At the DFT (r2SCAN) level, BaSrF$_2$ (space group C2/m, No. 12) shows a unit cell volume of 227.2 Å³ and a number of formula units Z of 2.